zinc blende SiGe | r2SCAN meta-GGA | unit cell volume: 171.2 Å³ | number of atoms in the cell: 8
Al<sub>4</sub>Cu<sub>3</sub>Ni (Cmmm) | DFT (PBEsol) | unit cell volume: 200.9 Å³ | number of formula units Z: 2
Zr<sub>3</sub>C<sub>2</sub>N (P4/nmm) | r2SCAN meta-GGA | unit cell volume: 153.0 Å³ | number of formula units Z: 2
FeSn2F6 (P1) | r2SCAN+U | unit cell volume: 146.0 Å³ | number of formula units Z: 1